Calculated properties

Formula	Symmetry	Functional	Result
RuIn3	P42/mnm, tetragonal	vdW-DF2	unit-cell volume 409.3 Å³; number of atoms in the cell 16; volume per atom 25.58 Å³
RhGa	P63/mmc, hexagonal	DFT (r2SCAN)	conventional cell volume (Z = 2) 61.20 Å³
K3BH4	P3m1	r²SCAN+rVV10	conventional cell volume (Z = 1) 220.6 Å³
Tl2CdSnSe4	I-42m	DFT (PBEsol)	cell volume V 433.6 Å³; number of atoms in the cell 16
Y2Fe2CSi2	C2/m	PET-OMat-S (machine-learned potential)	unit cell volume 215.5 Å³; number of atoms in the cell 14
V3Mn	P4/mmm	DFT (r2SCAN)	unit cell volume (Z = 1) 49.56 Å³
HfIrRh2	P4/mmm, tetragonal	DFT (PBEsol)	unit-cell volume 59.51 Å³; number of formula units Z 1; volume per atom 14.88 Å³
Ca6AuSiN2	Fm-3m, cubic	MACE-MPA-0 (machine-learned potential)	unit cell volume (40 atoms) 901.4 Å³; volume per atom 22.54 Å³
AlI2Br	C2/m	rev-vdW-DF2	unit cell volume 647.9 Å³; number of atoms in the cell 16
Nd5Te6	C2/m, monoclinic	DFT (r2SCAN)	cell volume 759.0 Å³; number of formula units Z 2
chalcopyrite MgSiP2	-	DFT (r2SCAN)	unit cell volume 333.8 Å³; number of formula units Z 4
beta-Li3Sb	-	CHGNet 0.3.0 (machine-learned potential)	unit-cell volume 282.9 Å³; number of atoms in the cell 16; volume per atom 17.68 Å³
ordered Zn0.75Cd0.25Te	Pm-3m, cubic	DFT (r2SCAN)	cell volume (8 atoms) 198.5 Å³
Hf2TiS4Se2	Cm	rev-vdW-DF2	unit cell volume 394.9 Å³; number of formula units Z 2; volume per atom 21.94 Å³
RuO2	P42/mnm, tetragonal	GAM	volume of the unit cell (Z = 2) 65.33 Å³
Zr3TiAu4In8	I4/mmm, tetragonal	SevenNet-0 (machine-learned potential)	volume of the conventional unit cell 673.1 Å³; number of formula units Z 2; volume per atom 21.04 Å³